Simulation summary

r²SCAN predicts that lithium aluminum nitride [Ia3̄] has a distance to the next valence band of 0.00 eV. r²SCAN+rVV10 gives PaNBr [R3̄m] a distance to the next valence band of 2.76 eV. r²SCAN+rVV10 gives NaLa2InSe4 [P2/m] a distance to the next valence band of 1.74 eV. r²SCAN gives AgScP₂O₇ [P2₁/c] a distance to the next valence band of 0.00 eV. r²SCAN+rVV10 predicts that C₁₂H₂₄CaCl₂N₆O₇ [C2] has a distance to the next valence band of 0.00 eV. r²SCAN+rVV10 gives BaLu₂Se₄ [Pnma] a distance to the next valence band of 0.04 eV. r²SCAN+rVV10 predicts that Cs2ZnZrS4 [Fddd] has a distance to the next valence band of 0.00 eV. r²SCAN gives Zn₂Sc₂O₅ [R3m] a distance to the next valence band of 0.00 eV. r²SCAN predicts that In4Sn3O12 [P-1] has a distance to the next valence band of 0.01 eV. r²SCAN predicts that lead orthovanadate [P2₁/c] has a distance to the next valence band of 0.00 eV. r²SCAN+rVV10 predicts that AgBi₂O₃F [P2₁/m] has a distance to the next valence band of 0.91 eV. r²SCAN predicts that Rb₂KCdH₅ [I4/mcm] has a distance to the next valence band of 0.47 eV. r²SCAN predicts that Ac₆MoO₁₂ [R3̄] has a distance to the next valence band of 0.00 eV. r²SCAN+rVV10 predicts that AlGeSe [R3̄m] has a distance to the next valence band of 0.00 eV. r²SCAN+rVV10 predicts that K2PbCdCl6 [P4mm] has a distance to the next valence band of 1.20 eV. r²SCAN+rVV10 gives Cs2PbCe2Se6 [C2/m] a distance to the next valence band of 0.30 eV.